- LiTiRhSi (space group F-43m): rSCAN cell volume V 209.0 Å³, number of atoms in the cell 16
- orthorhombic Zr4SnGe (space group Imma): HISS cell volume V (24 atoms) 514.4 Å³
- trigonal Mg2ZnO3 (space group P-3m1): PET-MAD-S 1.6 (machine-learned potential) cell volume V (6 atoms) 56.71 Å³
- orthorhombic Cd2Au2O7 (space group Imma): r²SCAN cell volume V 532.8 Å³, number of formula units Z 4
- trigonal ThCCl (space group P-3m1): r²SCAN+rVV10 cell volume V 132.7 Å³, number of formula units Z 2
- tetragonal ThMn4Sn2 (space group P42/mnm): r²SCAN cell volume V (14 atoms) 286.7 Å³
- cubic BaBi3 (space group Pm-3m): r²SCAN cell volume V (4 atoms) 136.3 Å³
- Sc2InBiO6 (space group Cm): SevenNet-0 (machine-learned potential) cell volume V (20 atoms) 261.9 Å³
- hexagonal barium zirconium selenide (space group P63/mmc): PBEsol cell volume V 271.9 Å³, number of atoms in the cell 10
- Ga2SiSe (space group I-42d): HSE06 cell volume V 371.2 Å³, number of formula units Z 4, volume per atom 23.20 Å³
- PtIn2GeO6 (space group R3): LDA cell volume V (hexagonal axes, 30 atoms) 345.8 Å³
- Mn6Sn (space group C2/m): r²SCAN cell volume V (14 atoms) 221.6 Å³